Computed values

scandium aluminum gallium nitride (Sc₅AlGaN₇) (R3m) was studied in DFT (r2SCAN), where its cell volume (hexagonal axes, 42 atoms) equals 450.3 Å³ and its volume per atom equals 10.72 Å³.
tantalum niobium phosphide (TaNb₃P₄) (Pmmm) was studied in DFT (PBEsol), where its unit-cell volume equals 126.5 Å³ and its number of formula units Z equals 1.
Pb₃SeTe₂ (Immm) was studied in DFT (r2SCAN), where its unit-cell volume (12 atoms) equals 396.9 Å³.
Within r2SCAN+D4, Bi6Po2Te4Se3 (P-3m1) is found to have a volume of the conventional unit cell of 504.6 Å³, a number of atoms in the cell of 15 and a volume per atom of 33.64 Å³.
TaAsSe (Pbcm) was studied in hybrid DFT (HSE06), where its unit-cell volume (Z = 4) equals 228.5 Å³.
Within DFT (r2SCAN), barium tantalum oxide (Ba₂Ta₂O₇) (C2/m) is found to have a cell volume (Z = 2) of 450.3 Å³.
AlB2-type scandium diboride was studied in DFT (LDA), where its unit-cell volume equals 28.64 Å³ and its number of formula units Z equals 1.
ZrGeTe (P4/nmm) was studied in DFT (PBE), where its volume of the unit cell equals 137.1 Å³ and its number of atoms in the cell equals 6.
potassium scandium fluoride (KSc₂F₇) (Cmmm) was studied in PBE0, where its unit cell volume (Z = 2) equals 282.6 Å³.
Within DFT (PBEsol), α-cesium chloride is found to have a cell volume V (2 atoms) of 67.48 Å³.
GeS₂ (germanium disulfide) (P3₂21) was studied in DFT (LDA), where its cell volume V (Z = 3) equals 194.5 Å³ and its volume per atom equals 21.61 Å³.
AlGaPSb (Pmc2₁) was studied in LAK, where its volume of the conventional unit cell equals 203.7 Å³ and its number of atoms in the cell equals 8.